WNi$_{4}$ intermetallic (space group I4/m, #87); MEAM (force field); unit cell volume (Z = 2): 116.6 Å³
CeCuAsH (space group P$\bar{3}$m1, #164); r2SCAN; unit cell volume: 130.6 Å³; number of formula units Z: 2
ZrTa$_{4}$Mo intermetallic (space group Amm2, #38); r2SCAN; unit cell volume: 219.5 Å³; number of formula units Z: 2
tin silicide SnSi$_{3}$ (space group Fmm2, #42); PBEsol; unit cell volume: 392.8 Å³; number of formula units Z: 4
Na$_{3}$Cl$_{2}$Br (space group P$\bar{3}$m1, #164); PBEsol; unit cell volume: 139.3 Å³; number of atoms in the cell: 6; volume per atom: 23.22 Å³
copper nickel manganese oxide CuNiMnO$_{4}$ (space group P4$_{1}$22, #91); r²SCAN+U; unit cell volume: 281.1 Å³; number of atoms in the cell: 28
Li5CoO4 (space group Aea2); PBE+U; unit cell volume (40 atoms): 388.8 Å³
LiAs$_{3}$O$_{8}$ (space group C2/m, #12); PBEsol; unit cell volume: 287.4 Å³; number of formula units Z: 2; volume per atom: 11.97 Å³
platinum silicide (PtSi) (space group I4/mcm, #140); PBEsol; unit cell volume: 311.5 Å³; number of formula units Z: 8
Ti3TaC3Cl2 (space group P3m1); r²SCAN+rVV10; unit cell volume (9 atoms): 118.9 Å³
ThOI2 (space group P63/mmc); HSE06+D3; unit cell volume (Z = 2): 218.3 Å³
AlSe (space group R3m); r²SCAN+rVV10; unit cell volume (hexagonal axes): 299.8 Å³; number of atoms in the cell: 12